Computed values

In experiments on PbSe (Fm-3m), the refractive index is 4.59 (298 K, wavelengths above 3 um). With HSEsol, we obtain for B1 lead monoselenide (remark: of the electrons alone, at long wavelengths) an index of refraction of 4.25 and a Δn of 0.000.
Calculations on monoclinic C10H10LiNO3 (space group No. 5) with r²SCAN+rVV10 shifted to the HSE06 gap yield a static index of refraction (electronic only) of 1.80, an electronic contribution to the dielectric constant of 3.24, a 589 nm refractive index of 1.89, a double refraction at long wavelengths of 0.288, a birefringence at 589 nm of 0.313 and a V_d of 8.3.
With PET-MAD-S 1.6 (machine-learned potential), we obtain for Zr2Sn (space group I4/mmm) a lowest optical-branch frequency at the BZ center (negative for an imaginary mode) of 77.37 cm^-1.
Calculations on the (121) surface of Cu2MgSnTe4 (space group I-4) with r²SCAN+rVV10 yield a surface formation energy of 0.56 J/m2.
Calculations on rhombohedral Mg4Au2In (space group No. 166) with r²SCAN yield an Au 5d PDOS at E_F (states/eV/Au atom) of 0.047, an In 5s PDOS at E_F (states/eV/In atom) of 0.12 and an In 5p PDOS at E_F (states/eV/In atom) of 0.45.
With PBEsol, we obtain for a S_{O} center in double perovskite Ba2LiOsO6 (4.17% S substitution) a D(E) averaged from about 0.4 eV below to about 0.4 eV above E_F of 0.489 states/eV per atom.
With PBEsol, we obtain for a neutral Va_{Sc} center (site 2 of 3) in tetragonal Sc5IrPt4 (space group No. 123) (40-site supercell) a D(E) averaged from about 0.4 eV below to about 0.4 eV above E_F of 0.586 states/eV per atom.
Calculations on B1 yttrium(III) nitride ((001)-plane biaxial strain: +0.5%) with vdW-DF yield a lowest optical-branch frequency at the BZ center (negative for an imaginary mode) of 151.5 cm^-1.
With HSE06 with spin–orbit coupling, we obtain for electrons in the conduction band of fluorapatite (pentacalcium fluoride triphosphate) a thermoelectric power (TEP) at 900 K with doping of 1e+18 per cubic centimetre of -550 μV/K, a thermoelectric power (TEP) at 900 K with doping of 1e+19 per cubic centimetre of -353 μV/K and a thermoelectric power (TEP) at 900 K with doping of 1e+20 per cubic centimetre of -169 μV/K.
With r²SCAN, we obtain for orthorhombic Ba4Cu2Sc2O9 (space group No. 69) an rms displacement u_rms of Sc along [100] at T = 298 K of 0.065 angstrom, a r.m.s. amplitude of vibration of scandium parallel to the b axis at 298 K of 0.063 angstrom, a u_rms,∥c(Sc, 298 K) of 0.085 angstrom, an rms displacement u_rms of O along [100] at T = 298 K of 0.111 angstrom, a r.m.s. amplitude of vibration of oxygen parallel to the b axis at 298 K of 0.096 angstrom and a u_rms,∥c(O, 298 K) of 0.095 angstrom.
Calculations on tetragonal Ba2Cu3AuSb4 (space group No. 115) with r²SCAN yield a nearest-neighbour bond length d(Cu–Sb) of 2.64 angstrom, a nearest-neighbour bond length d(Au–Sb) of 2.78 angstrom and a nearest-neighbour bond length d(Ba–Cu) of 3.54 angstrom.
With HSE06, we obtain for the (010) surface of LaCuW2O8 (space group P-1) (ending in O over O, from the bulk band edges) a surface ionization energy of 6.35 eV.
Calculations on Li4NiCuN2 (space group P-3m1) (double counting: fixed, bands: r2scan, kelvin: 600) with r²SCAN+DMFT at 600 K with a fixed double counting yield a magnetic-ion share of the DMFT DOS at the gap edge where that share is smaller (0 if gapless or if a wide band sets the gap) of 36 %.
Calculations on the (010) surface plane of monoclinic C6H5Br3Se (space group No. 15) (top layer 2 H, then 2 H, 4 C, C2H2, C2H2 and 4 C, from the bulk band edges) with HSE06 yield a surface ionization energy of 5.58 eV.
With HSE06 with spin–orbit coupling, we obtain for CaGa2P2 (space group P63/mmc) a σ/τ (undoped, 600 K) of 0.0049 ×10¹⁸ per Ω m s and a σ/τ (undoped, 900 K) of 0.10 ×10¹⁸ per Ω m s.
With r²SCAN+rVV10 shifted to the HSE06 gap, we obtain for monoclinic K2TiBr4F2 (space group No. 12) a theoretical E_onset − E_g of 0.41 eV, a direct absorption onset at α = 10 μm⁻¹ of 3.05 eV, an α_dir(589 nm) of 0.00 per μm and an ideal solar cell efficiency for a 0.5 μm thick absorber with direct absorption only of 5.9 %.
With r²SCAN shifted to the HSE06 gap, we obtain for SrLa2TeO7 (space group P21/c) a principal refractive index at 589 nm (5° from a) of 1.98, a real part of the refractive index for E ∥ b at 589 nm of 1.98 and a n(589 nm) nearly ⊥ ab of 1.99.
Calculations on cubic lead disulfide (PbS2) (space group No. 205) with r²SCAN+rVV10 yield a bulk modulus B of 49 GPa.
Calculations on the (100) surface plane of tetragonal Cs3CoCl5 (space group No. 140) (top layer Cs, then 2 Cl, from the bulk band edges) with r²SCAN+U+rVV10 yield a surface ionization energy of 6.08 eV.
Calculations on orthorhombic Zr2Co2Sn (space group No. 65) with r²SCAN yield a shear modulus of 60.9 GPa, an E-modulus of 157 GPa, a Poisson ratio of 0.29, a mass density of 7.87 g/cm3, an incompressibility K of 121 GPa and an elastic anisotropy index Aᵁ of 0.34.
With HSE06+D3, we obtain for NOF3 (space group Pnma) a theoretical E_g of 8.26 eV.
With r²SCAN+rVV10 with HSE06 band edges, we obtain for a Te_{i} center in tetragonal In2TeSe4 (space group No. 87) an ε(4+/3+) − E_v of 0.48 eV, an E_c − ε(4+/3+) of 1.57 eV, an ε(0/2-) − E_v of 1.63 eV and an E_c − ε(0/2-) of 0.42 eV.
Calculations on tetragonal FeNi9Pt2 (space group No. 123) with r²SCAN yield a per-atom electron population of the occupied Fe(3d) states of 6.6, an iron 3d band centre (filled states only, Fermi level at zero) of -3.66 eV, a per-atom electron population of the occupied Ni(3d) states of 8.8, a nickel 3d band centre (filled states only, Fermi level at zero) of -2.29 eV, a per-atom electron population of the occupied Pt(5d) states of 9.1 and a platinum 5d band centre (filled states only, Fermi level at zero) of -3.96 eV.
With r²SCAN, we obtain for CsScSnI6 (space group P312) a band gap E_g neglecting spin-orbit coupling (r2SCAN) of 2.28 eV.
Calculations on Ni5Pd3 (space group P4/mmm) with r²SCAN yield a ΔE_f of 0.04 eV per atom.
In the lab, Cr2Al (I4/mmm) shows an ordered moment of 0.95 μB (for Cr). With WC, we obtain for trigonal Cr2Al (space group No. 164) (parallel spin alignment) a largest local spin magnetic moment μ_spin of 0.000 Bohr magnetons.
With r²SCAN+rVV10, we obtain for triclinic C8H5Br3FNO (space group No. 2) a distance to the convex hull of 301 meV/atom, a cohesive energy of 4.72 eV per atom and a mass density of 2.59 g/cm3.
Calculations on HfO2 (space group P42/nmc) with r²SCAN+rVV10 yield an electron effective mass of 0.90 m0.
Calculations on orthorhombic Mg2OS (space group No. 59) with SevenNet-0 (machine-learned potential) yield an atomic volume of 14.5 A^3/atom.
With r²SCAN, we obtain for Ag5Zn (space group P4/mmm) an unscreened Drude plasma frequency ħω_p of 8.60 eV, a −Re(ε)/Im(ε) at a wavelength of 633 nm of 6.7, a fraction of incident sunlight absorbed by an opaque specimen of 10 %, a visible transmittance T_vis at a film thickness of 10 nm of 50 %, a hyperbolic bandwidth of 0.00 eV and an interband ε_2 averaged over 800–2500 nm of 18.
With r²SCAN+U and HSE06, we obtain for cubic Be3Mn4Si3O12Se (space group No. 218) an electronic contribution to the dielectric constant of 3.05, an ε_ionic of 3.74, an index of refraction of 1.75, a Δn of 0.000, a sub-bandgap reflectance of 0.074 and a high-frequency polarizability α_∞ of 28.2 Å³ per formula unit.
With r²SCAN, we obtain for Au2HfGa (space group I4/mmm) a colour parameter L* of 82, a color coordinate a* of -1, a b* value of 2 and a CIELAB chroma of 2.